DFT results

compound  space group  method  remark  result  lab value
monoclinic IrY₂Ge₂  C2/m  DFT (r2SCAN)  -  N(EF) with SOC 0.40 per eV per atom  -
trigonal K₂PtC₆N₆  P3̄1m  DFT (r2SCAN)  -  B/G 3.13; longitudinal sound velocity 3.19 km/s; transverse sound velocity 1.51 km/s; mean sound speed 1.70 km/s; characteristic Debye temperature Θ 183 K; minimum lattice thermal conductivity κ_min 0.45 W/m·K  -
GeAs2Se4  R-3m  r2SCAN+rVV10  -  computed band gap 0.62 eV  -
monoclinic Hg₂P₃Cl  C2/c  HSE06 + SOC  -  undoped Seebeck coefficient along the best-conducting direction at 900 K -229 uV/K; S (undoped, second-best conducting axis, 900 K) -415 uV/K; intrinsic S at T = 900 K along the principal axis with the smallest σ -248 uV/K  -
LuF3  Pmmn  HSE06+BSE  doubtful  Eb (lowest direct exciton) 2.601 eV; lowest bright exciton energy 6.216 eV; RI at 589 nm (incl. excitons) 1.729  LuF3 (Pnma): refractive index 1.525 (at 589 nm, only one index listed)
monoclinic Bi₂RbCs₂  C2/c  r2SCAN+rVV10  -  E_hull 34 meV per atom; cohesive energy (E_coh) 2.00 eV per atom; calculated density 5.20 g/cm3; formation energy with SOC -0.543 eV per atom  -
tetragonal CuFeGe₄  I4/mcm  DFT (r2SCAN)  -  plasma energy ħω_p 2.48 eV; root-mean-square Fermi velocity 2.96 ×10⁵ m/s; ρ0 × λ 28.2 ×10⁻¹⁶ Ω m²; ħω_p,min 2.47 eV; largest principal plasma frequency 2.51 eV; resistivity–mean free path product along the best axis 26.5 ×10⁻¹⁶ Ω m²  -
orthorhombic Ga₅Zn₂Sr  Immm  DFT (r2SCAN)  -  mean Bader atomic volume of strontium 19.7 Å3; mean Bader atomic volume of zinc 17.6 Å3; mean Bader atomic volume of gallium 20.1 Å3  -
MoRh  P4/mmm  PET-OMAD-S (machine-learned potential)  -  shear modulus (VRH average) 141.9 GPa; VRH Young's modulus 361.1 GPa; relative energy vs. the Pmma polymorph 27.03 meV per atom; isotropic Poisson ratio (VRH) 0.272; aggregate compressional wave velocity VP 6.251 km/s; aggregate shear-wave velocity VS 3.498 km/s  -
tetragonal Cd₃Mg₂TeS₄  I4̄m2  DFT (r2SCAN)  -  shear elastic modulus 17 GPa; modulus of elasticity in tension 46 GPa  -
Sr3La4Se8  C2/m  r2SCAN+rVV10  -  5d orbital population per La atom (occupied states) 2.0; 4f orbital population per La atom (occupied states) 0.2; La 4f-band center vs. EF (occupied states) -3.09 eV; 4p orbital population per Se atom (occupied states) 4.8; Se 4p-band center vs. EF (occupied states) -3.81 eV  -
Si15As16P2S15  P1  HSE06 with spin-orbit coupling  -  spin–orbit lowering of the HSE06 gap Eg 0.00 eV  -